First-principles data

CuSn2S4 (Fd-3m) / DFT-r2SCAN / highest NQR line (S): 1.35 MHz
Fr2RbAlCl6 (Fm-3m) / r2SCAN+rVV10 / highest NQR line (Cl): 9.70 MHz
rhombohedral Pt3Hf2Mg2 (No. 166) / DFT-r2SCAN / highest NQR line (Hf): 416 MHz
Fr2LiYbCl6 (Fm-3m) / r2SCAN+rVV10 / highest NQR line (Cl): 5.41 MHz